CoFe3Sc2 (space group P63/mmc, hexagonal) was studied in r2SCAN + spin-orbit coupling, where its scandium orbital moment m_orb for S ∥ c equals -0.005 μB, its cobalt orbital moment m_orb for S ∥ c equals 0.055 μB, its orbital magnetic moment of scandium with spins along the a axis equals -0.004 μB and its orbital magnetic moment of cobalt with spins along the a axis equals 0.061 μB.
BeCu2SiSe4 (space group I-42m, tetragonal) was studied in r2SCAN, where its incompressibility equals 76 GPa.
Within HSE06 + spin-orbit coupling, electrons in Ag2CdGeS4 (space group I-42m) is found to have a max. power factor/τ (T = 300 K) of 1.7 ×10¹⁰ W/(m K² s), a max. power factor/τ (T = 600 K) of 4.7 ×10¹⁰ W/(m K² s) and a max. power factor/τ (T = 900 K) of 8.4 ×10¹⁰ W/(m K² s).
Within r2SCAN, SrAl2Si2O8 (space group C2/c) (at 300 K) is found to have a frequency ω at which the normalized cumulative κL of 100 nm grains reaches 50% of 120 cm-1 and a frequency ω at which the normalized cumulative κL of 100 nm grains reaches 90% of 547 cm-1.
Within r2SCAN+rVV10, non-crystalline HfLaTiOx (Hf:La:Ti = 59:22:19) (remark: a learned potential made the glass; this method failed its lab check; its conductivities tend to be low) is found to have a κAF at 600 K of 0.930 W/mK.
AmBiBa2O6 (space group C2/m, monoclinic) was studied in r2SCAN, where its formation enthalpy equals -2.55 eV per atom.
Within r2SCAN, NbSbP2O10 (space group P4mm, tetragonal) ((001)-plane biaxial strain: +0.8%) is found to have a calculated energy gap of 2.07 eV.
α-CaAlF5 (space group C2/c) (at 300 K) was studied in r2SCAN, where its upper cut-off frequency enclosing 50% of the integrated spectral thermal conductivity κ(ω) equals 85 cm-1 and its upper cut-off frequency enclosing 90% of the integrated spectral thermal conductivity κ(ω) equals 376 cm-1.
AlCuPd2 (space group Fm-3m, cubic) was studied in LDA (VWN), where its DOS within ~0.2 eV of EF equals 0.422 states/eV per atom and its average Fermi velocity equals 7.249 10⁵ m/s.
PaHoSi2O8 (space group I-4m2, tetragonal) was studied in r2SCAN, where its CBM effective mass equals 19.00 m₀.
Within r2SCAN+U, ordered SrW0.5Mo0.5O3 (space group P21/c, monoclinic) is found to have a hull distance of 0.0 meV/atom and a mass density of 7.05 g cm⁻³.
Within r2SCAN, IrYP (space group P213, cubic) is found to have a Vzz(Y) of 2.98 ×10²¹ V/m², an asymmetry parameter of the electric field gradient at Y of 0.00 and an asymmetry parameter of the electric field gradient at P of 0.00.
Within MACE-MPA-0 (machine-learned potential), ordered LiMg0.5Cd0.5As (space group P-4m2, tetragonal) is found to have an incompressibility of 54 GPa.
Within r2SCAN+rVV10, C9H7NO4Zn (space group C2/c) is found to have a hull distance of 161 meV/atom, a cohesive energy Ec of 5.18 eV per atom and a mass density of 2.19 g cm⁻³.
InCu3Sb2 (space group I4/mmm, tetragonal) was studied in rev-vdW-DF2, where its calculated energy gap equals 0.00 eV.
Within r2SCAN, Hg2AgTlSi2O2F12(112) surface (space group P1, triclinic) (remark: may be polar) is found to have a surface formation energy of 0.43 J/m2.
Mn migration by the interstitial mechanism in TiO2 (anatase, charge +3, unpaired electrons: 4) was studied in r2SCAN (remark: this method missed its lab check), where its migration energy for three-dimensional diffusion equals 0.95 eV.
Ag7Y2 (space group Cmcm, orthorhombic) was studied in r2SCAN, where its R(450 nm) equals 53 %, its R(550 nm) equals 61 %, its R(633 nm) equals 65 % and its R(650 nm) equals 65 %.
Within GW (G0W0 from PBE), cubic perovskite CaRbH3 (+2.4% biaxial strain parallel to (001), zero out-of-plane strain) is found to have a calculated energy gap of 5.77 eV.
N 1s core electrons in Ta3TiN4 (space group Pm-3m, cubic) (reference: TiN, in space group 225) was studied in r2SCAN, where its binding energy relative to the Fermi level equals 398.17 eV, its ΔBE equals 1.00 eV, its initial-state contribution to the core-level shift equals 1.04 eV and its BE shift due to core-hole screening equals -0.04 eV.
Within HISS, Cd6S2Te3Se (space group P1, triclinic) is found to have a cell volume per atom of 30.2 A^3/atom.
C36 Laves phase Cr2Ti was studied in r2SCAN, where its ρλ product along the least favorable axis equals 18.2 ×10⁻¹⁶ Ω m².
Hg2P3Cl (space group C2/c) was studied in HSE06 + spin-orbit coupling, where its intrinsic carrier density at 900 K equals 1.5e+15 cm⁻³.
Pd2CuTe4 (space group C2/m, monoclinic) was studied in r2SCAN, where its Te 5p orbital occupancy per atom equals 4.2 and its occupied Te 5p band center relative to the Fermi level equals -3.58 eV.